formula & space group & method & remark & result \\
\hline
YMn2B6 & Immm, #71 & BLYP & other calculations of this phase find no net moment & net magnetic moment per f.u. 1.72 Bohr magnetons \\
Nb12SnGe3 & Fm-3, #202 & r²SCAN & - & magnetic moment 0.00 μB per formula unit \\
Zn2HfGeO6 & R3, #146 & r²SCAN+rVV10 & - & total spin moment per formula unit 0.00 μB \\
CoCu2In2 & P3m1, #156 & PBEsol & doubtful & net magnetic moment 0.46 μB/formula unit \\
LiBa2Ag16 & R3m, #160 & r²SCAN & - & total spin moment per formula unit 0.00 μB \\
Ta2Pb2CS2 & R-3m & rev-vdW-DF2 & - & magnetic moment per formula unit 0.00 μB \\
MnFeCo3Pd3 & C2/m, #12 & PBEsol & another spin order may be lower & total spin moment 12.39 μB per formula unit \\
Ga3Mo2Se7 & P-6, #174 & r²SCAN+rVV10 & - & total spin moment 0.00 μB per formula unit \\
ScTi3Co4 & P4/mmm & r²SCAN & - & net moment 2.9 μB/formula unit \\
LuAgCdIn & F-43m, #216 & r²SCAN & - & M_tot 0.00 μB per formula unit \\
LaCr2Th2N6 & I4/mmm, #139 & PBEsol & - & total spin moment per formula unit 0.00 μB \\
Ni6AlSi & P4/mmm, #123 & r²SCAN & - & magnetic moment per formula unit 1.25 μB \\
Ti3Nb3HgIn & R3, #146 & PBEsol & - & magnetic moment per formula unit 0.00 μB \\
CsZnF4 & P4/mmm, #123 & r²SCAN & - & magnetic moment 0.00 μB/formula unit \\
Mn2Al2Ge & P-3m1, #164 & r²SCAN+SOC & another spin order may be lower & magnetic moment per formula unit 5.14 μB \\
Ba3Ta2CrO9 & P-3m1, #164 & PBEsol & another spin order may be lower & net moment 2.00 μB/formula unit \\